DFT results

Sm2Ni2In in Cmmm
functional: r²SCAN
worst-axis ρ0λ: 29.5 ×10⁻¹⁶ Ω m²

LaRhPdSn2 in P4/nmm
functional: r²SCAN
imaginary dielectric function ε2 (interband only) at 0.5 eV: 57
imaginary dielectric function ε2 (interband only) at 0.75 eV: 38
imaginary dielectric function ε2 (interband only) at 1 eV: 24
imaginary dielectric function ε2 (interband only) at 1.25 eV: 21
imaginary dielectric function ε2 (interband only) at 1.5 eV: 21
imaginary dielectric function ε2 (interband only) at 2 eV: 16

Ca8AlSn2 in Immm
functional: r²SCAN
energy above the convex hull: 88 meV atom⁻¹
cohesive energy Ec: 2.83 eV/atom
ρ: 2.79 g/cc
energy of formation including the spin-orbit interaction: -0.392 eV/atom

Zn2Ga2O5 (zinc gallium oxide) in No. 160, holes in the valence band
functional: r2SCAN+SOC
S at carrier concentration 1e+18 cm⁻³ and T = 600 K: 779 μV K⁻¹
S at carrier concentration 1e+19 cm⁻³ and T = 600 K: 581 μV K⁻¹
S at carrier concentration 1e+20 cm⁻³ and T = 600 K: 383 μV K⁻¹
S at carrier concentration 1e+21 cm⁻³ and T = 600 K: 188 μV K⁻¹

HgGaCl3 (mercury gallium chloride) in No. 4
functional: r2SCAN+rVV10
mean atoms-in-molecules (AIM) charge on Hg: 0.33 e
mean atoms-in-molecules (AIM) charge on Ga: 1.41 e
mean atoms-in-molecules (AIM) charge on Cl: -0.58 e

Ag1 Cd1 Cu1 Si1 Te4 in No. 82, at a temperature of 300 K
functional: r2SCAN+rVV10
phonon frequency below which 50% of the heat is carried: 20 cm⁻¹
phonon frequency below which 90% of the heat is carried: 77 cm⁻¹

C6H10Br2HgN2S4 in No. 2
functional: r2SCAN+rVV10
electron effective mass for density of states calculations: 5.2 m_0
electron effective density of states (Nc) at room temperature: 2.9e+20 per cm³
splitting between the lowest and second-lowest conduction bands: 0.02 eV
valence-band hole effective mass: 9.1 m_0
m*_DOS,h: 11 m_0
valence band effective density of states Nv at room temperature: 9e+20 per cm³

KCuTiS3 (potassium copper titanium sulfide) in No. 63
functional: r²SCAN
bulk modulus B0: 46 GPa

AuAlSe2 (gold aluminum selenide) in No. 72
functional: r2SCAN+rVV10
hole mass parallel to the c-axis: 0.16 m_0
mh* (∥ b): 0.54 m_0
hole mass along the a-axis: 0.83 m_0

ScGeSe3 in Cmc21
functional: r2SCAN+SOC
remark: The undoped crystal's own electrons and holes change the coefficient by 10 μV/K or more up to 10²¹ per cm³ at 300 K, up to 10²¹ at 600 K and up to 10²¹ at 900 K, and the second set's often at heavier doping and lower temperature too. Those values, of which some even have their sign reversed, hang on the overlap, and on giving electrons and holes the same relaxation time. r2SCAN can close a real gap. HSE06 gives these bands no gap
undoped conductivity σ along lattice vector c divided by scattering time τ at room temperature: 210 ×10¹⁸ per Ω m s
undoped conductivity σ along lattice vector c divided by scattering time τ at 600 K: 200 ×10¹⁸ per Ω m s
undoped conductivity σ along lattice vector c divided by scattering time τ at 900 K: 200 ×10¹⁸ per Ω m s

C1 Li1 Pa1 Se1 in No. 166
functional: r²SCAN
electron effective mass for density of states calculations: 1.2 m_0
electron effective density of states (Nc) at room temperature: 3.5e+19 per cm³
splitting between the lowest and second-lowest conduction bands: 0.63 eV
valence-band hole effective mass: 1.2 m_0
m*_DOS,h: 3.5 m_0
valence band effective density of states Nv at room temperature: 1.7e+20 per cm³

Ga4 S3 Se1 in No. 12, ultrathin sheet, 1-layer
functional: r2SCAN+D3(BJ)-ATM
cleavage energy Ecl: 0.2 J m-2

La2Ni3PdGa4 in P-4m2
functional: r²SCAN
orbital-resolved DOS at EF for La 5d (eV⁻¹ per La atom): 0.84
orbital-resolved DOS at EF for La 4f (eV⁻¹ per La atom): 0.091
orbital-resolved DOS at EF for Ni 3d (eV⁻¹ per Ni atom): 0.64
orbital-resolved DOS at EF for Pd 4d (eV⁻¹ per Pd atom): 0.32
orbital-resolved DOS at EF for Ga 4s (eV⁻¹ per Ga atom): 0.054
orbital-resolved DOS at EF for Ga 4p (eV⁻¹ per Ga atom): 0.65

C13H12Br2N4OPb in P-1
functional: r2SCAN+rVV10
electric field gradient Vzz at Pb: -4.92 ×10²¹ V/m²
asymmetry parameter η of the Pb EFG tensor: 0.95
electric field gradient Vzz at O: -14.7 ×10²¹ V/m²
asymmetry parameter η of the O EFG tensor: 0.32
size of the O NMR quadrupolar coupling CQ: 9.11 MHz
highest NQR transition frequency for O: 2.68 MHz

SrLa2ZrO6 (strontium lanthanum zirconium oxide) in No. 146
functional: HSE06
high-frequency dielectric constant ε∞: 3.84
n: 1.96
Δn: 0.055
electronic zero-frequency reflectivity R(0): 0.105
electronic polarizability: 18.6 Å³ per formula unit

ZrTiV2S8 (zirconium titanium vanadium sulfide) in No. 12
functional: r2SCAN+D3(BJ)
remark: doubtful: the cell and its end members may not have kept one structure
energy of mixing ΔE_mix (reference states: TiVS4 and ZrVS4, both in space group P2/m): 8.139 meV atom⁻¹

Fm-3m LiCl(100) on Pa-3 MgTe2(100)
functional: r2SCAN+rVV10
work of interfacial separation: 0.226 J m-2
closest atomic contact across the interface: 3.10 Å
interface dipole (ID): 0.186 eV

Cu4 Ge3 La2 Si1 in No. 115
functional: r²SCAN
mean imaginary part of the interband dielectric function from 800 to 2500 nm: 29

PrRhIn5 in P4/mmm
functional: r²SCAN
intraband plasma frequency: 4.88 eV
root mean square (RMS) electron velocity on the Fermi surface: 9.01 ×10⁵ m/s
ρ·λ: 19.3 ×10⁻¹⁶ Ω m²
minimum plasma energy ħω_p: 4.12 eV
maximum Drude plasma frequency: 5.21 eV
ρλ product along the best axis: 17.1 ×10⁻¹⁶ Ω m²

FrRb3Au4 in R-3m
functional: r²SCAN
electric field gradient Vzz at Fr: -0.54 ×10²¹ V/m²
asymmetry parameter η of the Fr EFG tensor: 0.00

LaVO2(IO3)4·H2O in P21
functional: r²SCAN
size of the V NMR quadrupolar coupling CQ: 8.44 MHz
highest NQR transition frequency for V: 1.72 MHz

V-Cr-Al compound V2Cr2Al5 in No. 71
functional: PET-OMat-S (machine-learned potential)
remark: doubtful: the cell and its end members may not have kept one structure
energy of mixing ΔE_mix (reference states: V4Al5 and Cr4Al5, both in space group I4/mmm): 9.683 meV atom⁻¹

Hf-V-Fe compound Hf3VFe8 in No. 160
functional: r²SCAN
remark: doubtful
unit-cell parameter a: 4.926 Å
unit-cell edge length c: 24.10 Å

In-Bi compound In4Bi5 in No. 12
functional: r2SCAN+rVV10
mean atoms-in-molecules (AIM) charge on In: 0.15 e
mean atoms-in-molecules (AIM) charge on Bi: -0.12 e

La3AcCu2O8 (lanthanum actinium copper oxide) in No. 99
functional: r²SCAN
magnetic moment: 0.0 Bohr magnetons per atom

Cd4 Hg1 Se5 Te1 Zn1 in No. 8, -3% [001] uniaxial strain
functional: Stillinger-Weber (force field)
volume per atom: 27 Å^3/atom

amorphous O-Na-Si (22.2 at.% Na and 22.2 at.% Si, balance O), Cr dopant on a Si site, ⟨…⟩ over sites
functional: HSE06
remark: this method failed its lab check; a learned potential made the glass; HSE06 spreads holes too much in silica
effective correlation energy U for charge state 0: 2.12 eV
effective correlation energy U for charge state -1: 1.62 eV

La2Zr3Si4 (lanthanum zirconium silicide) in No. 14
functional: r²SCAN
worst-axis ρ0λ: 32.0 ×10⁻¹⁶ Ω m²
current spin polarization: 16 %

Ba3Sr3Sb2N2 in P63/mmc, Sb vacancy, site 2a at 0 0 0
functional: r2SCAN+rVV10 with HSE06 band edges
remark: further charges may be stable
number of unpaired electrons per defect of charge +2: 1
number of unpaired electrons per defect of charge +1: 0.00

Sn3Ge2 in C2, As substituting for Sn (site 1 of 6), 1 in 18
functional: PBEsol
ΔE_sub: 0.2 eV

LaMgPd5P2 in P4/mmm
functional: r²SCAN
5d orbital population per La atom (occupied states): 2.1
centre of gravity of the occupied La 5d states with respect to the Fermi energy: -3.64 eV
4f orbital population per La atom (occupied states): 0.2
centre of gravity of the occupied La 4f states with respect to the Fermi energy: -2.79 eV
4d orbital population per Pd atom (occupied states): 9.3
centre of gravity of the occupied Pd 4d states with respect to the Fermi energy: -3.37 eV

LiAuH2 (lithium gold hydride) in No. 166, -2% [11-20] uniaxial strain
functional: vdW-DF2
theoretical E_gap: 1.1 eV